MACE-MPA-0 (machine-learned potential) run on cubic CGeO4 (F-43m) finished: volume of the unit cell = 366.8 Å³, number of formula units Z = 4, volume per atom = 15.28 Å³